DFT results

TiVSb (Pmmn)
functional: r2SCAN
magnetic moment: 0.00 μB/formula unit

MoO₆V₃ (R3)
functional: HSE06
remark: doubtful; other calculations of this phase find no net moment
magnetic moment: 3.0 μB/formula unit

Ca₁₅O₃₂Ru (I4/mmm)
functional: r2SCAN
remark: the magnetic order is undecided
magnetic moment: 4.00 μB/formula unit

TlNiNpSe3 (P21/m)
functional: r²SCAN+rVV10
magnetic moment: 0.00 μB/formula unit

Ba₂Cl₂O₂Zn (I4/mmm)
functional: r2SCAN
magnetic moment: 0.00 μB/formula unit

Co₂CsO₆ (Fd3̄m)
functional: r2SCAN
magnetic moment: 5.00 μB/formula unit

WRh5 (Cmmm)
functional: r2SCAN
magnetic moment: 0.00 μB/formula unit

RbZn4As3 (P4/mmm)
functional: PBE
magnetic moment: 0.00 μB/formula unit

Mn2Co2Pd2GaAl (P-4m2)
functional: r2SCAN
magnetic moment: 10.25 μB/formula unit

C₃TiV₂ (P3̄m1)
functional: r2SCAN
magnetic moment: 0.00 μB/formula unit

MnSe₂Te₄W₂ (P3m1)
functional: r²SCAN+rVV10
remark: not the ground state
magnetic moment: 3.00 μB/formula unit

Cl₄Cu₄Se (I4̄)
functional: r²SCAN+rVV10
remark: the magnetic order is undecided
magnetic moment: 1.25 μB/formula unit